{"compound": "Ti3Pd5", "space_group": "P4/mmm", "method": "r2SCAN", "unit cell volume (Z = 1) [Å³]": 123.0}
{"compound": "1T-chromium ditelluride", "method": "r²SCAN+rVV10", "volume of the unit cell [Å³]": 78.30, "number of atoms in the cell": 3}
{"compound": "ZrNi4Sn", "space_group": "F-43m", "method": "MACE-MPA-0 (machine-learned potential)", "unit-cell volume [Å³]": 329.1, "number of atoms in the cell": 24, "volume per atom [Å³]": 13.71}
{"compound": "tetragonal Mo3Nb2W", "space_group": "#123", "method": "r2SCAN", "unit cell volume [Å³]": 98.26, "number of atoms in the cell": 6, "volume per atom [Å³]": 16.38}